DFT results

Task: estimate the r2SCAN result for pyrochlore Sc2Si2O7 in Fd-3m.
Answer: band gap's slope at 300 K (by vibrations at a fixed lattice) -0.75 meV/K, band gap's zero point shift (by vibrations at a fixed lattice) -780 meV and band gap's shift at 300 K (by vibrations at a fixed lattice) -874 meV

Q: What does r2SCAN give for wurtzite ZnTe in P63mc?
A: The band gap's slope at 300 K (by vibrations at a fixed lattice) is -0.33 meV/K, the band gap's zero point shift (by vibrations at a fixed lattice) is -36 meV and the band gap's shift at 300 K (by vibrations at a fixed lattice) is -117 meV.

Q: What does r2SCAN give for Na2PdC2 in P-3m1?
A: The band gap's slope at 300 K is -0.34 meV/K, the band gap's zero point shift is -86 meV, the band gap's shift at 300 K is -155 meV, the band gap's change from 0 to 300 K is -69 meV and the mean electronic permittivity is 6.50.

Task: estimate the r2SCAN result for TcP₃ in Pnma, no. 62.
Answer: band gap's slope at 300 K (by vibrations at a fixed lattice) -0.25 meV/K, band gap's zero point shift (by vibrations at a fixed lattice) -66 meV and band gap's shift at 300 K (by vibrations at a fixed lattice) -108 meV